We ran r²SCAN on Pd2AgTe (Fm-3m) and found that its Fermi-level DOS including spin-orbit effects is 0.40 per eV per atom. When fluorite-type strontium chloride is calculated with revPBE+D3, the static relative permittivity is 8. As measured, SrCl2 (Fm-3m) has a static permittivity of 9.19 (298 K). We ran r²SCAN+U on NiPt2O6 (P-31m) (remark: without LO-TO splitting) and found that its highest optical phonon frequency at Γ is 653 cm⁻¹. When monoclinic B₄O₃N₂ (P2₁/m) is calculated with a fit to the RPA's screening (on r²SCAN's bands), the inverse screening length μ is 1.42 Å⁻¹. We ran HSE06 on an antimony self-interstitial (Sbᵢ) in orthorhombic CuPdSbS₃ (P2₁2₁2₁) and found that its transition level (+1/-1) above Ev is 0.94 eV and its transition level (+1/-1) below Ec is 0.40 eV. When rhombohedral CuZrNS (R3̄m) is calculated with r²SCAN, the maximum phonon frequency is 676 cm⁻¹, the zone-center wavenumber νLO of the highest longitudinal mode is 654 cm⁻¹, the mean vibrational frequency is 272 cm⁻¹, the ΘD from the first moment of the phonon DOS is 521 K, the width of the largest phonon bandgap is 64 cm⁻¹ and the zero-point energy (ZPE) is 50.5 meV/atom. When CaLa2TiO6 (R-3) is calculated with r²SCAN, the elastic constant C15 is -21.2 GPa. When tetragonal CsLiZnS₂ (I4̄m2) is calculated with r²SCAN shifted to the HSE06 gap, the n(0) is 2.07, the high-frequency relative permittivity is 4.29, the index of refraction at 589 nm is 2.14, the double refraction at long wavelengths is 0.050, the birefringence (λ = 589 nm) is 0.060 and the Vd is 20.